{"formula": "CaZnSi2N4", "sg": "I-4", "xc": "r2SCAN", "volume [Å³ per atom]": 11.2}
{"formula": "La6Al2N", "sg": "Fm-3m", "xc": "r2SCAN", "volume [Å³ per atom]": 28.9}
{"formula": "Ba4As2O", "sg": "P21/m", "xc": "HSE06", "theoretical band gap [eV]": 1.17}
{"formula": "CaNi(AsO4)(OH)", "sg": "P2_12_12_1", "xc": "r2SCAN+U", "elastic constant (C44) [GPa]": 52.7, "elastic constant (C55) [GPa]": 51.4, "elastic constant (C66) [GPa]": 49.9}